DFT results

Compound; Symmetry; Case; Functional; Remark; Result; experiment
CuBeGaSe3; Cm; Ga on Cu's site; r2SCAN with HSE06 band edges; further charges may be stable; "unpaired-spin count for q = +2 0.00; unpaired-spin count for q = +1 1; unpaired-spin count for q = 0 0.00"; -
C₄H₁₆In₂N₂Sb₂Se₇; C2/c; -; r2SCAN+rVV10; -; "electric field gradient V_zz at N 1.61 ×10²¹ V/m²; nitrogen electric field gradient (EFG) asymmetry parameter 0.91; magnitude of the N quadrupole coupling constant 0.795 MHz; highest pure quadrupole resonance frequency of nitrogen 0.776 MHz; electric field gradient V_zz at In 4.04 ×10²¹ V/m²; indium electric field gradient (EFG) asymmetry parameter 0.72"; -
Cs2HgF6; P63mc; -; r2SCAN; -; "Bader partial charge averaged over Cs sites 0.94 e; Bader partial charge averaged over Hg sites 1.77 e; Bader partial charge averaged over F sites -0.61 e"; -
Mg₈Ag₂Al; Imm2; -; r2SCAN; -; "perceptual lightness L* 93; CIELAB a* 0.00; colour coordinate b* -1; C* value in CIELAB color space 1"; -
YCuO3; Pnma; (110) surface, ending in half a plane of O over half a plane of O and Y; r2SCAN; -; "position of filled surface states above the valence band edge 0.29 eV; direction-averaged surface stress (tensile positive) 0.1 N/m"; -
In2SSe2; I41md; -; r2SCAN; -; atomic volume 34.0 A^3/atom; -
MgGe₂O₃; Pnma; -; AMSET without the carriers' screening of phonons (r2SCAN's bands fitted to HSE06's, with spin-orbit coupling); -; "POP share of the total hole scattering rate at 600 K (pure crystal) 97 %; p-type conductivity at p = 10¹⁹ cm⁻³ and 600 K (AMSET) 4 S/cm; hole mobility at p = 10¹⁹ cm⁻³ and 600 K (AMSET) 3 cm² V⁻¹ s⁻¹"; -
C₁₄H₁₆N₄O₄Sn; P1̄; -; r2SCAN+rVV10; -; "E above hull 402 meV per atom; atomization energy per atom 4.66 eV atom⁻¹; calculated density 1.86 g/cm3; E_form (SOC) -0.065 eV atom⁻¹"; -
Rh₂CoAl(110) surface; Fm3̄m; 8.3 Å thin film; rMS-RPBEl; -; "near-Fermi-level density of states (DOS, window half-width ≈ 0.2 eV) 0.598 states/eV per atom; highest spin magnetic moment among all atomic sites 2.173 μB"; -
VSe₄Br; C2/c; -; r2SCAN+rVV10; -; "average Bader volume per V atom 9.1 Å³; average Bader volume per Se atom 25.8 Å³; average Bader volume per Br atom 31.3 Å³"; -
ScMo2Mn9; C2; -; r2SCAN; -; "orbital-resolved DOS at E_F for Sc 3d (eV⁻¹ per Sc atom) 0.48; orbital-resolved DOS at E_F for Mo 4d (eV⁻¹ per Mo atom) 0.86; orbital-resolved DOS at E_F for Mn 3d (eV⁻¹ per Mn atom) 0.47"; -
C₁₀H₁₂IN₅O₃; P2₁; -; r2SCAN+rVV10; -; "E above hull 267 meV per atom; atomization energy per atom 4.69 eV atom⁻¹; calculated density 2.15 g/cm3; E_form (SOC) -0.201 eV atom⁻¹"; -
α-quartz SiO₂; P3₂21; diffusion of interstitial gold, 1- charge state; HSE06; -; energy barrier for migration along [0 0 1] 0.41 eV; -
Cs₃Na₃Bi₂; P3m1; -; SCAN; doubtful: it includes the strain energy of another functional's geometry; heat of formation -0.42 eV atom⁻¹; -
LaPt4Si; Cmcm; -; r2SCAN; -; "orbital-resolved DOS at E_F for La 5d (eV⁻¹ per La atom) 0.32; orbital-resolved DOS at E_F for La 4f (eV⁻¹ per La atom) 0.046; orbital-resolved DOS at E_F for Pt 5d (eV⁻¹ per Pt atom) 0.22; orbital-resolved DOS at E_F for Si 3p (eV⁻¹ per Si atom) 0.33"; -
Pd2CuSn4; R-3m; -; r2SCAN; -; "first-neighbor distance r(Pd–Cu) 2.60 angstrom; first-neighbor distance r(Pd–Sn) 2.69 angstrom; first-neighbor distance r(Cu–Sn) 2.78 angstrom"; -
YScO₂Te; P2₁/m; calculated at 600 K; r2SCAN; -; "frequency at 50% cumulative lattice thermal conductivity for 100 nm grains 77 cm⁻¹; frequency at 90% cumulative lattice thermal conductivity for 100 nm grains 389 cm⁻¹"; -
Li₂V(AsO₄)(CO₃); P2₁/m; -; r2SCAN shifted to the HSE06 gap; -; "refractive index at 589 nm in a direction 30° from the a axis 1.69; n_b(589 nm) 1.69; n (λ = 589 nm, E at 27° to c) 1.75"; -
Ti₄PbSb; P6̄m2; -; mBEEF; -; atomic volume 18.3 A^3/atom; -
LaNiAl4Ge2; R-3m; -; PET-OMat-S (machine-learned potential); -; frequency of the lowest Γ-point optical mode (negative values denote imaginary frequencies) 75.72 cm⁻¹; -
SrPd₂Sb₂; P4/nmm; -; r2SCAN; -; "position of the reflectivity dip 460 nm; reflectance at the local minimum of the reflection spectrum 21 %"; -
Cu₂Ag₃; C2/m; -; r2SCAN; -; heat of formation 0.12 eV atom⁻¹; -
Zr₄C₂SbP; P6̄m2; -; r2SCAN; -; "plasma energy 3.16 eV; RMS Fermi velocity 3.42 ×10⁵ m/s; product of resistivity and mean free path 18.7 ×10⁻¹⁶ Ω m²; lowest free-carrier plasma energy 1.25 eV; maximum Drude plasma frequency 3.76 eV; product of bulk resistivity and mean free path (ρ_0λ) along the optimal axis 13.4 ×10⁻¹⁶ Ω m²"; -
CsRbTlBi; -; (010) film, about 9 Å thick (on the ordered crystal's own axes); r2SCAN; -; VBM depth below vacuum 2.45 eV; -
Ag₃Au₄Al; P4/mmm; -; r2SCAN; -; "interband imaginary permittivity ε″ at 3 eV 5.1; interband imaginary permittivity ε″ at 5 eV 4.1"; -
hcp Cd; -; -; linear response in PBEsol; relaxed again to a c axis 6% shorter than its try's; electron-phonon coupling constant 0.42; electron–phonon coupling constant = 0.38 (hcp)
O₀.₅₇₁₄In₀.₁₄₂₉Ga₀.₁₄₂₉Zn₀.₁₄₂₉ glass; -; In-site Ni; HSE06; "this method failed its lab check; a learned potential made the glass"; σ[ε(0/-1)] over sites, level referenced to the VBM 0.30 eV; -
Ti₂WAl₃; P2/m; -; HSE06; -; calculated band gap 0.00 eV; -
Na₃LiBi₂O₆; C2/m; -; r2SCAN; -; "effective mass of holes in the b direction 2.2 m_0; hole effective mass along a* 4.9 m_0; m*_h,∥c 12 m_0"; -
LaRuPF; P4/nmm; -; r2SCAN; -; "interband imaginary permittivity ε″ at 0.5 eV 2.7; interband imaginary permittivity ε″ at 0.75 eV 3.8; interband imaginary permittivity ε″ at 1 eV 6.7; interband imaginary permittivity ε″ at 1.25 eV 7.0; interband imaginary permittivity ε″ at 1.5 eV 8.4; interband imaginary permittivity ε″ at 2 eV 15"; -
BaTiTa₂O₈; P3̄m1; in the unit cell of BaTiV₂O₈; HSE06; -; calculated band gap 4.67 eV; -
YZnGa; Imm2; -; r2SCAN; -; "Ga 4p PDOS per atom integrated over occupied states 2.9; band center ε_4p − E_F of occupied Ga states -2.32 eV"; -